Calculated properties

Within r2SCAN+rVV10, Mg7Sn4 (Immm, No. 71) is found to have a volume of the conventional unit cell of 541.2 Å³ and a number of formula units Z of 2.
Within PET-OMat-S (machine-learned potential), ordered LaZnAs0.75P0.25 (Imm2, No. 44) is found to have a volume of the conventional unit cell (24 atoms) of 538.2 Å³.